Simulation summary

Task: estimate the DFT (r2SCAN) result for In2CuLa8 (space group C2/m).
Answer: unscreened Drude plasma energy 2.05 eV, lowest bare plasma energy over all polarisations 1.80 eV, energy of the lowest-lying plasmon 11.28 eV, plasmonic FOM (−Re ε/Im ε) at 633 nm 0.34, solar absorptance at zero transmittance 36 % and fraction of daylight transmitted by a 10-nm-thick film 20 %

Q: What does DFT (r2SCAN) give for Au5Ag2Ba5 (space group C2/m)?
A: The worst-axis ρ0λ is 49.7 ×10⁻¹⁶ Ω m².

Q: What does hybrid DFT (HSE06) give for interstitial F in β-Ga2O3 (space group C2/m)?
A: The (3+/2+) level relative to the valence band maximum is 0.46 eV, the (3+/2+) level's depth below the conduction band minimum is 3.74 eV, the (2+/+) level relative to the valence band maximum is 1.00 eV, the (2+/+) level's depth below the conduction band minimum is 3.21 eV, the (+/−) level relative to the valence band maximum is 1.91 eV and the (+/−) level's depth below the conduction band minimum is 2.30 eV.

Q: What does DFT (PBEsol) give for Ag2Mg13 (space group P-1)?
A: The mean density of states in a window of roughly ±0.4 eV centred on EF is 0.351 states/eV per atom.

Task: estimate the DFT (r2SCAN) result for a Vac(Sc)^{0} center in ScY3O6 (space group Ia-3) (Sc-rich).
Answer: formation enthalpy 14.10 eV

Q: What does DFT (r2SCAN) give for SrCu2Sb2 (space group P4/nmm)?
A: The density of states at the Fermi level is 0.29 per eV per atom.

Q: What does hybrid DFT (HSE06) give for CuTeBiSe (space group R3m)?
A: The enthalpy of formation is -0.15 eV atom⁻¹.

Task: estimate the r2SCAN+rVV10 result for Bi4Cu3La3 (space group I-43d).
Answer: vibrational contribution to the free energy at 50 K 18 meV atom⁻¹, vibrational contribution to the free energy at 100 K 12 meV atom⁻¹, vibrational contribution to the free energy at 200 K -16 meV atom⁻¹, vibrational contribution to the free energy at 298 K -56 meV atom⁻¹, vibrational contribution to the free energy at 600 K -223 meV atom⁻¹ and vibrational contribution to the free energy at 1000 K -504 meV atom⁻¹

Q: What does DFT (r2SCAN) give for NiScC2 (space group P4/nmm)?
A: The average Bader volume per Sc atom is 9.4 Å3, the average Bader volume per Ni atom is 10.2 Å3 and the average Bader volume per C atom is 10.6 Å3.

Task: estimate the r2SCAN+U result for VSb4O12 (space group P1).
Answer: rigidity modulus 78.4 GPa, tensile modulus 194 GPa, ν 0.24, ρ 5.94 g cm⁻³, modulus of hydrostatic compression 120 GPa and AU 0.83

Q: What does AFQMC on cohesion (against r2SCAN) give for GaAuCd2S4 (space group I-42m)?
A: The ΔE_coh (AFQMC − DFT) is 0.08 eV atom⁻¹.

Task: estimate the DFT (r2SCAN) result for β-ZnOHCl.
Answer: calculated energy band gap 4.21 eV

Q: What does DFT (r2SCAN) give for ScAgGa (space group Imm2)?
A: The ωp is 3.54 eV, the r.m.s. Fermi speed is 4.81 ×10⁵ m/s, the electrical resistivity times electron MFP is 20.2 ×10⁻¹⁶ Ω m², the ωp,min is 3.19 eV, the largest principal plasma frequency is 3.77 eV and the ρλ product along the best axis is 16.1 ×10⁻¹⁶ Ω m².

Q: What does LDA (VWN) give for AlGa2AgLa (space group I-4m2)?
A: The mean density of states in a window of roughly ±0.2 eV centred on EF is 0.260 states/eV per atom.

Task: estimate the DFT (r2SCAN) result for AlSc3O (space group Cmcm).
Answer: compression modulus 103 GPa

Q: What does DFT (r2SCAN) give for Co8MnY3 (space group R3m)?
A: The nearest-neighbour Co–Co distance is 2.40 Å, the minimum yttrium–cobalt bond distance d_min is 2.80 Å and the minimum manganese–cobalt bond distance d_min is 2.86 Å.

Q: What does DFT (r2SCAN) give for Al3Cu2NiTiSc2 (space group Amm2)?
A: The ωp is 2.80 eV, the r.m.s. Fermi speed is 3.11 ×10⁵ m/s, the electrical resistivity times electron MFP is 20.5 ×10⁻¹⁶ Ω m², the ωp,min is 1.26 eV, the largest principal plasma frequency is 4.36 eV and the ρλ product along the best axis is 9.11 ×10⁻¹⁶ Ω m².

Task: estimate the r2SCAN+rVV10 result for C5H4INO (space group Pna21).
Answer: 2p-projected electron count per C site in the occupied bands 2.7, band center ε_2p − E_VBM of occupied C states -5.06 eV, 1s-projected electron count per H site in the occupied bands 0.6, band center ε_1s − E_VBM of occupied H states -6.34 eV, 2p-projected electron count per O site in the occupied bands 4.7 and band center ε_2p − E_VBM of occupied O states -4.60 eV

Task: estimate the DFT (r2SCAN) result for the Si(In)-Vac(In) associate in CuAu-I ordered In0.5Ga0.5As (atomically ordered alloy).
Answer: E(d = 5.87 Å) − E(nearest pair) for q = -2 (lowest found) 0.16 eV and E(d = 5.92 Å) − E(nearest pair) for q = -2 (lowest found) 0.13 eV

Q: What does DFT (r2SCAN) give for Sr2RhPt (space group Amm2)?
A: The compression modulus is 49 GPa.

Task: estimate the SevenNet-l3i5 (machine-learned potential) result for Cu2EuBaSe2F2 (space group P4mm).
Answer: enthalpy of formation -2.01 eV atom⁻¹

Task: estimate the r2SCAN + spin-orbit coupling result for Ca3SiH2 (space group Cmcm).
Answer: valence-band spin splitting 0.00 meV, valence-band spin-splitting coefficient α 0.00 eV Å, spin-splitting energy ΔE (CB) 0.00 meV and conduction-band spin-splitting coefficient α 0.00 eV Å

Q: What does r2SCAN+rVV10 give for C10H6N2S2 (space group C2/c)?
A: The rigidity modulus is 6.2 GPa, the tensile modulus is 16.1 GPa, the ν is 0.31, the ρ is 1.68 g cm⁻³, the modulus of hydrostatic compression is 13.3 GPa and the AU is 4.2.

Q: What does DFT (r2SCAN) give for Mn3Rh4Sn (space group I4/mmm)?
A: The Mn 3d partial density of states at the Fermi level per eV per Mn atom is 0.43, the Rh 4d partial density of states at the Fermi level per eV per Rh atom is 0.47, the Sn 5s partial density of states at the Fermi level per eV per Sn atom is 0.025 and the Sn 5p partial density of states at the Fermi level per eV per Sn atom is 0.15.

Q: What does DFT (PBEsol) give for CaAl2C2 (space group P-3m1)?
A: The lowest q = 0 optical phonon frequency ν_opt (minus sign if imaginary) is 199.9 cm-1, the average electronic part of the relative permittivity is 9.112, the direction-averaged CLTE at room temperature is 7.676 ppm/K, the in-plane (⊥ c) coefficient of linear thermal expansion at room temperature is 5.284 ppm/K, the linear expansion coefficient α∥c at room temperature is 12.46 ppm/K and the mean Gruneisen parameter ⟨γ⟩ (300 K) is 1.269.

Q: What does hybrid DFT (HSE06) give for GaZn2CuTe4 (space group I-42m) (under biaxial strain of +0.8% in the (100) plane)?
A: The lowest q = 0 optical phonon frequency ν_opt (minus sign if imaginary) is 57.97 cm-1.

Q: What does hybrid DFT (HSE06) give for the (100) surface plane of Zn8Ta (space group I4/mmm) (12.3 Å thick film) (remark: doubtful: it includes the strain energy of another functional's geometry)?
A: The surface energy per unit area is 0.82 J m-2.

Task: estimate the DFT (PBEsol) result for NbLa2KO6 (space group C2/m) (under biaxial strain of +1% in the (001) plane) (remark: without LO-TO splitting).
Answer: maximum zone-center phonon frequency (no LO-TO splitting) 782 cm-1

Task: estimate the DFT (r2SCAN) result for NiSc2Se (space group Cmcm).
Answer: interband contribution to ε2 at 3 eV 9.4 and interband contribution to ε2 at 5 eV 7.1

Q: What does DFT (r2SCAN) give for Sc4Ir7Ge6 (space group Im-3m)?
A: The rigidity modulus is 112 GPa and the tensile modulus is 282 GPa.

Task: estimate the r2SCAN+U result for ReCrCa2O6 (space group P21/c).
Answer: rigidity modulus 92.0 GPa, tensile modulus 237 GPa, ν 0.29, ρ 6.13 g cm⁻³, modulus of hydrostatic compression 188 GPa and AU 0.31

Task: estimate the HSE06 + spin-orbit coupling result for electrons in Cs2Pt (space group P63/mmc).
Answer: thermopower at 900 K for a doping level of 1e+18 cm⁻³ -770 μV/K, thermopower at 900 K for a doping level of 1e+19 cm⁻³ -572 μV/K, thermopower at 900 K for a doping level of 1e+20 cm⁻³ -374 μV/K and thermopower at 900 K for a doping level of 1e+21 cm⁻³ -178 μV/K